monoclinic MnCoB4 [P21/m] by r²SCAN -> total spin moment 0.00 μB per formula unit
trigonal LiLuS2 [P-3m1] by r²SCAN+rVV10 -> net moment 0.00 μB/formula unit
trigonal FeGaAlSe4 [P3m1] by r²SCAN -> magnetic moment 0.00 μB/formula unit
orthorhombic Cu2PSe3 [Imm2] by r²SCAN -> net magnetic moment 0.00 μB per formula unit
tetragonal Ba2OsP2 [I4/mmm] by EV93 -> total spin moment 0.21 μB/formula unit
tetragonal SrIr4In2Ge4 [I-42m] by r²SCAN -> net magnetic moment 0.00 μB per formula unit
Hf3Pd4As4 [Immm] by r²SCAN -> net magnetic moment 0.00 μB/formula unit
tetragonal Sr2RhO4 [I4/mmm] by PBEsol -> magnetic moment 0.90 μB/formula unit
rock-salt TaN by r²SCAN -> net magnetic moment 0.00 μB/formula unit
cubic TiCo5 [F-43m] by r²SCAN (remark: doubtful; another spin order may be lower) -> magnetic moment 7.47 μB/formula unit
Fe2IrSi [F-43m] by r²SCAN -> magnetic moment 5.15 μB per formula unit
Ni7Co [R-3m] by HSE06 (remark: another spin order may be lower) -> net moment 7.53 μB/formula unit
tetragonal FeCo4Ni3 [P-4m2] by WC (remark: another spin order may be lower) -> net magnetic moment 11.00 μB/formula unit
triclinic CsAgRuBrCl5 [P1] by TASK (remark: another spin order may be lower) -> total magnetic moment 2.00 μB per formula unit
monoclinic H2PbFe2As2O10 [C2/m] by WC (remark: other calculations of this phase find no net moment) -> total spin moment 8.98 μB/formula unit
hexagonal VO2 [P63/mmc] by PBEsol -> net moment per formula unit 0.59 μB
NaLiBe2F6 [P42/nnm] by r²SCAN+rVV10 -> total spin moment per formula unit 0.00 μB
orthorhombic Ba4Ir3O10 [Cmce] by r²SCAN (remark: the magnetic order is undecided) -> total spin moment 1.00 μB per formula unit
rhombohedral NiTi2NbN5 [R3m] by r²SCAN -> magnetic moment 0.00 μB/formula unit
orthorhombic FeAs2 [Pnnm] by r²SCAN -> net moment 0.00 μB/formula unit
hexagonal Zr3Re2Si3C [P63/mcm] by r²SCAN -> net magnetic moment 0.00 μB per formula unit
orthorhombic Mn2BiSb3O8 [Ama2] by r²SCAN -> magnetic moment per formula unit 0.00 μB
cubic Hf3TiC4 [Pm-3m] by r²SCAN -> net magnetic moment 0.00 μB/formula unit
hexagonal MnZn4S5 [P63mc] by PBE+U (remark: another spin order may be lower) -> total magnetic moment 5.0 μB per formula unit